We ran GGA-PBEsol on Rh₂SiP (space group P2₁/m) and found that its cell volume (Z = 2) is 109.1 Å³.